First-principles data

Calculations on Gd1 K3 O8 V2 (P2$_{1}$/m, #11) with r2SCAN yield a magnetic moment on the gadolinium atom of 6.86 μ_B.

With r2SCAN, we obtain for S3 Sn1 (P4/nmm, #129) a volume of 22 Å³ per atom.

With r2SCAN, we obtain for Ca2Ir2ZnAl3 (Cm) an absorption cross section per unit volume of a small sphere in water from 400 to 700 nm of 22 μm²/μm³ and an absorption cross section per unit volume of a small sphere in water from 700 to 1350 nm of 6.1 μm²/μm³.

Calculations on sulfur on the oxygen site ($\mathrm{S_{O}}$) in I2 O6 Pd1 (Pbca, #61) (Wyckoff 8c, x = 0.12, y = 0.68, z = 0.61, at equilibrium with the competing phases the host would decompose into) with r2SCAN+rVV10 with HSE06 band edges yield an E$_{f}$(q = 0, E$_{F}$ = E$_{VBM}$) of 5.93 eV.

Calculations on Ca3 Ga3 Si1 (C2/m, #12) with r2SCAN yield an average Ca Bader charge of 1.33 e, an average Ga Bader charge of -0.99 e and an average Si Bader charge of -1.04 e.

Calculations on Ag5 Sb1 Zr1 (P4/mmm, #123) with HSE06 yield a K$_{0}$ of 78 GPa.

With r2SCAN, we obtain for Al4 Au5 Cu1 (Immm, #71) a DOS(E$_{F}$) (with SOC) of 0.23 per eV per atom.

With r2SCAN+D3(BJ), we obtain for rhombohedral Bi$_{2}$Te$_{3}$ (-1.5% uniaxial strain parallel to [11-20]) a lowest optical phonon frequency at Γ (imaginary shown as negative) of 38.54 cm^-1.

With r2SCAN, we obtain for a neutral Al vacancy in Ba2AlNbO6 (Fm-3m) (Al-rich) a defect formation energy without geometry optimisation of 14.52 eV and a change in net magnetic moment of 1 μ_B.

With HSE06, we obtain for F8 O5 Sb6 (P1, #1) a calculated minimum direct band gap of 4.39 eV, a calculated E$_{g}$^SOC of 4.29 eV and a calculated spin-orbit-corrected direct band-gap energy of 4.37 eV.

Calculations on Al1 Se3 Y4 (Pm-3m, #221) with r2SCAN yield an elastic constant C$_{11}$ of 177 GPa, an elastic constant C$_{12}$ of 20.6 GPa and an elastic constant C$_{44}$ of 30.4 GPa.

Calculations on Al2 Ba1 Cu5 (Immm, #71) with r2SCAN yield a resistivity–mean free path product along the worst axis of 19.3 ×10⁻¹⁶ Ω m².